DFT results

orthorhombic perovskite scandium chromite; r²SCAN+U; total spin moment: 0.00 μB/formula unit